Computed values

- CrAcPoO6 in P-31c, No. 163: DFT (r2SCAN) effective mass of conduction electrons within the a–b plane 2.2 m₀, electron m* (∥ c) 2.4 m₀
- K2CeInCl8 in P2/m: r²SCAN+U effective mass of electrons along the crystallographic b axis 9.7 m₀